DFT results

monoclinic BaAg2GeSe2S2 (space group C2, monoclinic) by r²SCAN+rVV10 -> Ag phonon band center 72 1/cm, Ba phonon band center 80 1/cm, Ge phonon band center 207 1/cm, Se phonon band center 140 1/cm, S phonon band center 230 1/cm
Sr2SbH (space group P4/nmm) by r²SCAN+rVV10 -> Sr phonon band center 108 1/cm, Sb phonon band center 93 1/cm, H phonon band center 843 1/cm
BaAgAuGeSe4 (space group C2) by r²SCAN+rVV10 -> Ag phonon band center 78 1/cm, Ba phonon band center 73 1/cm, Au phonon band center 71 1/cm, Ge phonon band center 201 1/cm, Se phonon band center 141 1/cm
CdI2-type MgCl2 by r²SCAN+rVV10 -> Mg phonon band center 246 1/cm, Cl phonon band center 185 1/cm